DFT results

formula & space group & case & theory & remark & result \\
\hline
CdZnGe$_2$As$_4$ & I$\bar{4}$ & temp. 600 K & r²SCAN & - & lattice thermal conductivity κ$_L$ 4.6 W m⁻¹ K⁻¹; κ$_{lat}$ without phonon-isotope scattering 4.7 W m⁻¹ K⁻¹; lattice thermal conductivity at a grain size of 100 nm 2.5 W m⁻¹ K⁻¹; phonon thermal diffusivity 2.7 mm²/s; isochoric heat capacity per unit volume 1.71 MJ/(m³ K); heat-capacity-weighted relative anharmonic linewidth (% of phonon frequency) 2.4 \\
GaS & R-3m & at 600 K & r2SCAN+rVV10 & - & lattice thermal conductivity κ$_L$ 10 W m⁻¹ K⁻¹; κ$_{lat}$ without phonon-isotope scattering 10 W m⁻¹ K⁻¹; lattice thermal conductivity at a grain size of 100 nm 6.5 W m⁻¹ K⁻¹; phonon thermal diffusivity 5.5 mm²/s; isochoric heat capacity per unit volume 1.86 MJ/(m³ K); heat-capacity-weighted relative anharmonic linewidth (% of phonon frequency) 1.3 \\
LaCuO$_3$ & R$\bar{3}$c & temp. 300 K & r²SCAN & - & κ$_L$ along a 2.9 W m⁻¹ K⁻¹; phonon thermal conductivity along b 2.9 W m⁻¹ K⁻¹; c-axis lattice thermal conductivity 4.0 W m⁻¹ K⁻¹ \\
HgIn$_4$P$_4$S & R3m & temp. 300 K & r2SCAN+rVV10 & - & κ$_L$ along a 6.4 W m⁻¹ K⁻¹; phonon thermal conductivity along b 6.4 W m⁻¹ K⁻¹; c-axis lattice thermal conductivity 1.4 W m⁻¹ K⁻¹ \\
CrTeSe4 & P2/m & at 600 K & r2SCAN+rVV10 & metallic, and in good metals electrons carry most of the heat; the lattice part leaves out scattering by electrons, so may be too high & κ$_L$ along a 0.76 W m⁻¹ K⁻¹; phonon thermal conductivity along b 6.3 W m⁻¹ K⁻¹; c-axis lattice thermal conductivity 4.9 W m⁻¹ K⁻¹ \\
CsRbVS$_3$ & C2/m & temp. 300 K & r2SCAN+rVV10 & - & κ$_L$ along a 0.76 W m⁻¹ K⁻¹; phonon thermal conductivity along b 0.96 W m⁻¹ K⁻¹; c-axis lattice thermal conductivity 0.72 W m⁻¹ K⁻¹ \\
Zn$_3$MnS$_4$ & P3m1 & temp. 600 K & r²SCAN & - & lattice thermal conductivity κ$_L$ 8.5 W m⁻¹ K⁻¹; κ$_{lat}$ without phonon-isotope scattering 8.6 W m⁻¹ K⁻¹; lattice thermal conductivity at a grain size of 100 nm 4.5 W m⁻¹ K⁻¹; phonon thermal diffusivity 4.2 mm²/s; isochoric heat capacity per unit volume 2.01 MJ/(m³ K); heat-capacity-weighted relative anharmonic linewidth (% of phonon frequency) 4.0 \\
CaNbO3 & Pnma & at 300 K & r²SCAN & - & lattice thermal conductivity κ$_L$ 5.8 W m⁻¹ K⁻¹; κ$_{lat}$ without phonon-isotope scattering 5.8 W m⁻¹ K⁻¹; lattice thermal conductivity at a grain size of 100 nm 4.5 W m⁻¹ K⁻¹; phonon thermal diffusivity 2.1 mm²/s; isochoric heat capacity per unit volume 2.73 MJ/(m³ K); heat-capacity-weighted relative anharmonic linewidth (% of phonon frequency) 2.1 \\